{"compound": "BN", "space_group": "F-43m", "system": "pair made of a vacancy on the B sublattice and S replacing N", "method": "DFT-r2SCAN", "lowest energy found relative to the nearest pair (charge -2, 2.99 Å apart) [eV]": 2.19}
{"compound": "rutile TiO2", "space_group": "P42/mnm", "system": "titanium–oxygen divacancy", "method": "DFT-r2SCAN", "remark": "sensitive to the host's soft mode", "lowest energy found relative to the nearest pair (charge -2, 3.49 Å apart) [eV]": 1.25, "lowest energy found relative to the nearest pair (charge -2, 3.56 Å apart) [eV]": 1.08, "lowest energy found relative to the nearest pair (charge -2, 4.08 Å apart) [eV]": 1.23, "lowest energy found relative to the nearest pair (charge -2, 4.52 Å apart) [eV]": 0.83, "lowest energy found relative to the nearest pair (charge -2, 4.57 Å apart) [eV]": 1.06}
{"compound": "β-Ga2O3", "space_group": "C2/m", "system": "pair made of N replacing O and In replacing Ga", "method": "DFT-r2SCAN", "lowest energy found relative to the nearest pair (charge -1, 3.64 Å apart) [eV]": -0.02}
{"compound": "ZnO", "system": "pair made of N replacing O and Mg replacing Zn", "method": "DFT-r2SCAN", "lowest energy found relative to the nearest pair (charge -1, 3.23 Å apart) [eV]": -0.37, "lowest energy found relative to the nearest pair (charge -1, 3.79 Å apart) [eV]": -0.35, "lowest energy found relative to the nearest pair (charge -1, 4.57 Å apart) [eV]": -0.35}
{"compound": "GaAs", "system": "pair made of N replacing As and N replacing As", "method": "DFT-r2SCAN", "lowest energy found relative to the nearest pair (charge 0, 5.67 Å apart) [eV]": -0.22}
{"compound": "C", "space_group": "Fd-3m", "system": "Ge on C's site next to Si on C's site", "method": "DFT-r2SCAN", "lowest energy found relative to the nearest pair (charge 0, 2.52 Å apart) [eV]": -2.93, "lowest energy found relative to the nearest pair (charge 0, 2.95 Å apart) [eV]": -3.01, "lowest energy found relative to the nearest pair (charge 0, 3.56 Å apart) [eV]": -2.80}
{"compound": "bixbyite In2O3", "space_group": "Ia-3", "system": "N on O's site next to Ti on In's site", "method": "DFT-r2SCAN", "lowest energy found relative to the nearest pair (charge 0, 4.78 Å apart) [eV]": 0.16, "lowest energy found relative to the nearest pair (charge 0, 4.98 Å apart) [eV]": 0.29}